DFT results

According to r2SCAN meta-GGA, MnIn2Ti2S6 (C2/m, No. 12) has a field gradient Vzz (Mn) of -1.67 ×10²¹ V/m², a field gradient's asymmetry (Mn) of 0.69, a quadrupole coupling size (Mn) of 13.3 MHz, a highest NQR line (Mn) of 3.72 MHz, a field gradient Vzz (In) of -3.88 ×10²¹ V/m² and a field gradient's asymmetry (In) of 0.32.

According to r²SCAN + spin-orbit coupling, hole transport in AgGeSiP3 (Cm, No. 8) (remark: The undoped crystal's own electrons and holes change the coefficient by 10 μV/K or more up to 10²⁰ per cm³ at 300 K, up to 10²⁰ at 600 K and up to 10²⁰ at 900 K, and the second set's often at heavier doping and lower temperature too. Those values, of which some even have their sign reversed, hang on the overlap, and on giving electrons and holes the same relaxation time. r2SCAN can close a real gap. HSE06 gives these bands a gap of 0.31 eV) has a highest power factor over relaxation time (300 K) of 6.0 ×10¹⁰ W/(m K² s), a highest power factor over relaxation time (600 K) of 15 ×10¹⁰ W/(m K² s) and a highest power factor over relaxation time (900 K) of 21 ×10¹⁰ W/(m K² s).

At the r2SCAN meta-GGA level, La2PdO4 (P4/ncc, No. 130) (T = 600 K) shows a median free path (heat carriers) of 32 nm, a median speed (heat carriers) of 2.4 km/s and a median lifetime (heat carriers) of 13 ps.

According to r²SCAN+rVV10 shifted to the HSE06 gap, MgHg2S3 (Cmc21, No. 36) has a computed onset above band gap of 0.03 eV, an onset of direct absorption at 10 per μm of 2.91 eV, a direct absorption at 589 nm of 5.1 per μm and an efficiency of an ideal solar cell 0.5 μm thick by direct absorption of 26.6 %.

At the r2SCAN meta-GGA level, TaCu2Au3 (P4/mmm) shows a colour CIELAB (L*) of 82, a colour CIELAB (a*) of 5, a colour CIELAB (b*) of 10 and a colour CIELAB (C*) of 11.

According to r2SCAN meta-GGA, Er4Rh7Ge6 (Im-3m, No. 229) has a nearest neighbours (Rh–Ge) of 2.55 Å and a nearest neighbours (Er–Rh) of 2.93 Å.

According to r2SCAN meta-GGA, CaPd4Ag2 (I4/mmm, No. 139) has a permittivity at 633 nm (ε1) of -0.86 and a permittivity at 633 nm (ε2) of 14.

At the r²SCAN with HSE06 band edges level, N on the O site in titanite-type CaAlTaO5 (4e site (0, 0.07, 0.25)) (remark: further charges may be stable) shows a zero phonon line (electron capture at charge 0) of 3.33 eV, a relaxation energy (electron capture at charge 0) of 1.64 eV, a mean phonon energy (electron capture at charge 0) of 57 meV, a lower bound on the Huang Rhys factor (electron capture at charge 0) of 29.0 and an emission peak if radiative (electron capture at charge 0) of 1.69 eV.